Within PBEsol+SOC, LaMn$_2$Ga$_2$ [I4/mmm] (remark: not the ground state) is found to have a total magnetic moment of 6.52 μB/formula unit.
Zr$_3$Pd$_3$Al$_2$ [P6$_3$/mcm] was studied in r²SCAN, where its total magnetic moment equals 0.00 μB/formula unit.
Within r²SCAN, La3Bi2Ga3O12 [Ia-3d] is found to have a total magnetic moment of 0.00 μB/formula unit.
LiTa4C5 [I4/m] was studied in r²SCAN, where its total magnetic moment equals 0.00 μB/formula unit.
Rb$_3$Cr$_3$SeS$_5$ [Cm] was studied in HSE06 (remark: another spin order may be lower), where its total magnetic moment equals 9.0 μB/formula unit.
SrCd$_2$MnF$_8$ [I$\bar{4}$] was studied in r2SCAN+U, where its total magnetic moment equals 5.00 μB/formula unit.
Nb$_2$FeCo [R$\bar{3}$m] was studied in r²SCAN (remark: the magnetic order is undecided), where its total magnetic moment equals 0.11 μB/formula unit.
Within r²SCAN, GdRu$_4$Sn$_6$ [I$\bar{4}$2m] (remark: other calculations of this phase find no net moment) is found to have a total magnetic moment of 7.11 μB/formula unit.